With r2SCAN with HSE06 band edges, we obtain for interstitial H in KCaF3 [Pnma] (in the growth that favours it most) a formation energy with Fermi level at valence band top (charge +1) of -3.53 eV, a formation energy with Fermi level at valence band top (charge 0) of 3.35 eV and a formation energy with Fermi level at valence band top (charge -1) of 8.80 eV.
Calculations on W(Ta) in Ta2Ni3S8 [Pbam] (at the chemical potential limit most favorable to the defect) with r2SCAN with HSE06 band edges (remark: further charges may be stable) yield a formation energy with Fermi level at valence band top (charge +1) of -0.27 eV and a formation energy with Fermi level at valence band top (charge 0) of 0.71 eV.